{"compound": "KTl2InBr4", "space_group": "P2/m", "system": "-2.4% biaxial strain in the (100) plane, other dimensions held", "method": "PBE0", "calculated direct gap E_g,dir [eV]": 2.937}
{"compound": "Zr2SSe2Te", "space_group": "Cm", "system": "sheet, 1 ML", "method": "HSE06+D3(BJ)", "calculated direct gap E_g,dir [eV]": 0.656}